At the the Bethe-Salpeter equation (on r²SCAN's bands) level, zirconium tetrachloride (ZrCl4) (P2/c, No. 13) shows a total oscillator strength of the lowest bright exciton of 0.12 per nm³, a singlet–triplet exchange splitting of the lowest exciton of 256.1 meV, a lowest singlet exciton binding energy from the Bethe–Salpeter equation of 2.023 eV and an energy separation from S1 to the first bright excitonic state of 504 meV.